First-principles data

compound  space group  method  result
tetragonal Hg2GeSiSb4  I-4  r2SCAN+rVV10  unit-cell volume 487.4 Å³; number of formula units Z 2
tetragonal CoCu3Sn4  P4/mmm  r²SCAN  unit-cell volume (Z = 1) 140.4 Å³
Zn2SiO4-III  Pnma  HSE  unit-cell volume (28 atoms) 352.5 Å³
V2OF9  P-1  r2SCAN+U+rVV10  unit-cell volume (Z = 2) 305.0 Å³; volume per atom 12.71 Å³
monoclinic La6Ge2Se3S  C2  PET-OMAD-S (machine-learned potential)  unit-cell volume 670.7 Å³; number of formula units Z 2; volume per atom 27.94 Å³
L12 HfPt3  Pm-3m  GGA-PBEsol  unit-cell volume 63.32 Å³; number of formula units Z 1
monoclinic ScAlO3  Cm  GGA-PBEsol  unit-cell volume (Z = 4) 213.3 Å³
orthorhombic EuIr4Si2  Cmmm  r²SCAN  unit-cell volume (14 atoms) 226.0 Å³; volume per atom 16.14 Å³
monoclinic Ag7PbP3S12  P21/c  r2SCAN+D3  unit-cell volume 1949 Å³; number of formula units Z 4
monoclinic CuCrCl4F  C2/c  r2SCAN+U  unit-cell volume (28 atoms) 637.3 Å³; volume per atom 22.76 Å³
tetragonal EuAu3Ga  I4mm  r²SCAN  unit-cell volume 213.8 Å³; number of atoms in the cell 10
monoclinic Pb4Cd3S3Se4  Cm  r²SCAN  unit-cell volume (28 atoms) 723.1 Å³
NaBiO2  P4mm  PBE+D3(BJ)  unit-cell volume (Z = 1) 60.81 Å³; volume per atom 15.20 Å³
NiPdCuSn  F-43m  r²SCAN  unit-cell volume (16 atoms) 229.1 Å³; volume per atom 14.32 Å³
rhombohedral Ca2SeTe  R3m  SCAN  unit-cell volume (hexagonal axes) 472.0 Å³; number of formula units Z 3; volume per atom 39.33 Å³
GeSiS3  P21/c  r²SCAN  unit-cell volume (Z = 4) 493.0 Å³